Task: estimate the r2SCANh result for hexagonal dysprosium hydroxide (remark: 4f moments left out).
Answer: magnetic moment per formula unit 0.00 μB

Q: What does r2SCAN+rVV10 give for Sr3Lu2Si3O12 (space group Ia-3d)?
A: The net magnetic moment is 0.00 μB/formula unit.

Task: estimate the HSE06 result for LiCu2SbS4 (space group P-42m).
Answer: total magnetic moment 0.00 μB per formula unit

Task: estimate the PBE result for BaCaFe2O6 (space group P4/mmm) (remark: another spin order may be lower).
Answer: magnetic moment per formula unit 7.28 μB